Simulation summary

When WSeBr4 (space group I4) is calculated with HSE06 with spin-orbit coupling, the linear-in-k spin-splitting parameter of the valence band edge from HSE06 is 0.24 eV Å, the overall single-axis fraction of the CBM spin texture (HSE06) is 50 %, the HSE06+SOC band gap indirectness (E_dir − Eg) is 0.12 eV, the overall single-axis fraction of the VBM spin texture (HSE06) is 36 % and the ΔE_valley (VBM, HSE06) is 0.000 meV.